Formula  Symmetry  Case  Method  Remark  Result  observed
CaMgPt2  Pmmm  -  DFT-r2SCAN  -  DOS(EF) 0.24 per eV per atom  -
BaAs2O6  C2/c, #15  Si_As, on the 4e position, fractional coordinates 0, 0.53, 0.25  r2SCAN with HSE06 band edges  further charges may be stable  zero-phonon line for electron capture in charge state 0 3.53 eV; dFC (electron capture, initial charge state 0) 1.76 eV; ⟨ħω⟩ (e⁻ capture, initial q = 0) 77 meV; lower-bound Huang-Rhys factor for capture of an electron by the defect with charge 0 22.8; classical electron capture barrier for charge state 0 0.44 eV; PL peak position for radiative electron capture by the 0 charge state 1.76 eV  -
Ag3BiCd2O6  C2/m, #12  -  DFT-r2SCAN  -  volume 15.7 Å³ per atom  -
La3InS6  Cmc2_1, #36  -  r2SCAN+rVV10  -  convex hull distance ΔE_hull 23 meV per atom; atomization energy per atom 5.47 eV atom⁻¹; density 4.50 g/cc  La3InS6 (La3InS6 type, P21212): density 4.97 g/cm³ (directly measured density)
Mo2Fe3Ni  P63/mmc  -  DFT-r2SCAN  -  real permittivity ε′ at 633 nm -2.8; imaginary part of the dielectric constant at a wavelength of 633 nm 34  -
LiBaAlV2Si3O12  P2_1, #4  temperature: 300  Boltzmann equation in r2SCAN+U  -  mean phonon Γ/ω (r2SCAN+U, 300 K) 2.9 %; proportion of κ_lat due to intermode phonon tunnelling at 300 K (Boltzmann transport, r²SCAN+U) 32.82 %  -
Y4Ni2GaGe4  C2/m  (100) surface, no spin  DFT-r2SCAN  -  surface formation energy 1.23 J m-2  -
LaIrZn  P-6m2, #187  +1.6% uniaxial strain parallel to [1-100]  r2SCAN+SOC  -  volume 22.0 Å³ per atom  -